Q: What does MACE-MPA-0 (machine-learned potential) give for the zirconium tin oxide Zr3SnO8 [#221]?
A: The cell volume is 137.2 Å³ and the number of atoms in the cell is 12.